Computed values

| compound | symmetry | case | method | remark | result | measured |
|---|---|---|---|---|---|---|
| ZnN6 | C2 | - | HSE06 hybrid DFT | doubtful: two programs disagree under PBEsol | c-axis length 7.278 Å | - |
| scheelite ScVO4 | - | +2% biaxial strain in the (110) plane | r2SCAN meta-GGA | - | c-axis length 10.83 Å; mass per unit volume 4.185 g/cm³; average nearest-neighbor distance 1.801 Å; smallest first-neighbour distance of vanadium 1.711 Å; longest V–neighbour distance in the first coordination sphere 1.750 Å; strain perpendicular to the (110) plane -2.392 % | unstrained ScVO4 (I41/amd): density 3.6 g/cm³ |
| Sc5Sb4Se | I4/m | +0.75% uniaxial strain along [100] | r2SCAN meta-GGA | - | c-axis length 5.823 Å; mass per unit volume 5.328 g/cm³; average nearest-neighbor distance 2.873 Å; smallest first-neighbour distance of scandium 2.834 Å; longest Sc–neighbour distance in the first coordination sphere 2.952 Å; strain averaged over the two transverse directions -0.152 % | - |
| AuCuF6 | R-3 | - | r2SCAN meta-GGA | - | c-axis length 13.70 Å; mass per unit volume 5.547 g/cm³; average nearest-neighbor distance 1.951 Å; smallest first-neighbour distance of copper 1.943 Å; longest Cu–neighbour distance in the first coordination sphere 1.943 Å | - |
| CaCu2SiS4 | I-42m | +0.8% uniaxial strain along [100] | r2SCAN meta-GGA | - | c-axis length 9.008 Å; mass per unit volume 3.430 g/cm³; average nearest-neighbor distance 2.258 Å; smallest first-neighbour distance of silicon 2.127 Å; longest Si–neighbour distance in the first coordination sphere 2.127 Å; strain averaged over the two transverse directions -0.409 % | - |
| CsCu3S2 | P-3m1 | - | r2SCAN meta-GGA | doubtful: two programs disagree under PBEsol | c-axis length 6.695 Å | - |
| SrCaBi2O6 | R3 | -1.5% biaxial strain in the (10-10) plane | r2SCAN meta-GGA | - | c-axis length 14.33 Å; mass per unit volume 7.108 g/cm³; average nearest-neighbor distance 2.173 Å; smallest first-neighbour distance of strontium 2.476 Å; longest Sr–neighbour distance in the first coordination sphere 2.784 Å; strain perpendicular to the (10-10) plane 1.303 % | - |
| Cu2HgSnS4 | I-42m | -2.4% uniaxial strain along [100] | r2SCAN meta-GGA | - | c-axis length 11.04 Å; mass per unit volume 5.618 g/cm³; average nearest-neighbor distance 2.353 Å; smallest first-neighbour distance of sulfur 2.303 Å; longest S–neighbour distance in the first coordination sphere 2.565 Å; strain averaged over the two transverse directions 0.990 % | unstrained Cu2HgSnS4 (stannite, I-42m): a = 5.566, c = 10.88 Å (300 K); unstrained Cu2HgSnS4 (tetragonal, I-42m): density 5.66 g/cm³ (from X-ray cell) |
| Ta2Si | P-3m1 | -1% biaxial strain in the (10-10) plane | r2SCAN meta-GGA | - | c-axis length 5.376 Å; mass per unit volume 12.37 g/cm³; average nearest-neighbor distance 2.531 Å; smallest first-neighbour distance of tantalum 2.531 Å; longest Ta–neighbour distance in the first coordination sphere 2.864 Å; strain perpendicular to the (10-10) plane 1.630 % | unstrained Ta2Si (C16, I4/mcm): density 13.5 g/cm³ |
| PtAu3 | C2/m | - | r2SCAN meta-GGA | doubtful | c-axis length 4.927 Å | - |
| Zr2Ir2GaAl | P-6m2 | - | r2SCAN meta-GGA | doubtful | c-axis length 6.158 Å | - |
| Au4B | R-3m | -0.8% biaxial strain in the (0001) plane | r2SCAN meta-GGA | doubtful | c-axis length 15.51 Å | - |